Simulation summary

At the PET-OMAD-S (machine-learned potential) level, the Ta-Pt-Cu compound TaPt2Cu (I4/mmm) shows an elastic constant C44 of 110.2 GPa, a ν_VRH of 0.333, an isotropic aggregate VP of 4.460 km/s, a transverse acoustic velocity vT in polycrystalline form of 2.231 km/s and a Debye temperature from elastic constants of 304.9 K.
According to r²SCAN+rVV10, GdErCl6 (gadolinium erbium chloride) (C2) has a mdh* of 1.5 m0, a NV (300 K) of 4.6e+19 cm⁻³, a VB1–VB2 splitting in the spin channel of the VBM of 0.19 eV and an E_VBM − E_VBM(opposite spin) of 0.13 eV.